Calculated properties

formula  space group  functional  result
Ti2VAu  P42/mmc  r2SCAN meta-GGA  modulus of rigidity (G) 77.1 GPa; E-modulus 197 GPa; Poisson's coefficient ν 0.28; density 8.98 g/cm³; modulus of hydrostatic compression 147 GPa; A^U 0.18
AgCuF3  P63/mmc  r2SCAN+U  average volume per atom 14.0 Å³ per atom